First-principles data

film of tetragonal Sr4P2O(101) on rhombohedral Bi2Te2S(0001) by r²SCAN+rVV10 → work of separation 0.60 J/m², shortest distance across 2.52 Å
film of cubic SrF2(111) on SnSe(100) (Pnma) by r²SCAN+rVV10 → work of separation 0.270 J/m², shortest distance across 2.78 Å, interface dipole -0.147 eV
film of monoclinic Y2GeO5(10-1) on rhombohedral SrNiF6(10-10) by r²SCAN+rVV10 → work of separation 0.94 J/m², shortest distance across 2.27 Å, interface dipole -0.42 eV
Pnna BiTaO4(010) on F-43m BeSe(110) by r²SCAN+rVV10 → work of separation 0.299 J/m², shortest distance across 3.24 Å, interface dipole -0.620 eV
film of hexagonal C(0001) on hexagonal AuSn(0001) by r²SCAN+rVV10 → work of separation 0.42 J/m², shortest distance across 3.33 Å, contact potential -0.28 eV
Immm LiC(101) on F-43m GaAs(110) by r²SCAN+rVV10 → work of separation 0.54 J/m², shortest distance across 2.03 Å, interface dipole -1.30 eV
Pm-3m Sr3BiN(100) on Pbca HfO2(010) by r²SCAN+rVV10 → work of separation 1.74 J/m², shortest distance across 1.94 Å
film of rhombohedral MoS2(0001) on tetragonal Ca4As2O(001) by r²SCAN+rVV10 → work of separation 0.53 J/m², shortest distance across 2.95 Å, interface dipole 1.02 eV
film of orthorhombic CrB(111) on orthorhombic Sc2Se3(001) by r²SCAN+rVV10 (remark: this method failed a lab check: work of separation) → work of separation 1.12 J/m²
film of hexagonal Ti(0001) on tetragonal BaNb7O9(001), lattice match 2 by r²SCAN+rVV10 → work of separation 2.65 J/m², shortest distance across 2.03 Å, contact potential 1.67 eV
Sr(001) coating on C-terminated tungsten carbide-type WC(0001) by r²SCAN+rVV10 → work of separation 3.08 J/m², work of adhesion (at most twice the metal's surface energy) 0.84 J/m², contact angle 0 degrees, spacing 1.85 Å
P6422 TaSi2(10-10) on I-43m Li3NbO4(110) by r²SCAN+rVV10 (remark: this method failed a lab check: work of separation) → work of separation 1.51 J/m²